| formula | symmetry | functional | result |
|---|---|---|---|
| SrAg2(CN)4 | I4/mmm | r2SCAN meta-GGA | unit cell volume 401.3 Å³; number of formula units Z 2 |
| RaIr2As2 | I4/mmm, No. 139 | r2SCAN meta-GGA | cell volume V (10 atoms) 222.8 Å³; volume per atom 22.28 Å³ |
| BaHfWO6 | P-1, No. 2 | r2SCAN meta-GGA | unit-cell volume 1157 Å³; number of atoms in the cell 72 |
| Ga4TeSe2S | P2/m | PET-MAD-S 1.6+D3(BJ) (machine-learned potential) | cell volume 401.5 Å³; number of atoms in the cell 16 |
| CdHg3Zn4S8 | P3m1 | PET-OMat-S+D3(BJ) (machine-learned potential) | unit-cell volume 359.0 Å³; number of atoms in the cell 16 |
| Ti2SnO6 | C2, No. 5 | DFT (PBEsol) | conventional cell volume 335.1 Å³; number of atoms in the cell 18 |
| Mg11HgAs8 | C2 | r²SCAN+rVV10 | cell volume (80 atoms) 1890 Å³ |
| Co2Ni3Al4 | P-31m, No. 162 | r2SCAN meta-GGA | cell volume 210.2 Å³; number of formula units Z 2 |
| Ir2CoSb | I4/mmm | r2SCAN meta-GGA | unit cell volume 118.6 Å³; number of atoms in the cell 8; volume per atom 14.83 Å³ |
| InAl4As2Sb3 | Cm, No. 8 | SevenNet-0+D3(BJ) (machine-learned potential) | cell volume V 544.0 Å³; number of atoms in the cell 20 |
| orthorhombic ZnSiN2 | Pna21, No. 33 | MACE-MPA-0 (machine-learned potential) | unit-cell volume (16 atoms) 170.1 Å³ |
| magnetite (Fe3O4) | Fd-3m | r²SCAN+D4 | unit cell volume 590.8 Å³; number of atoms in the cell 56; volume per atom 10.55 Å³ |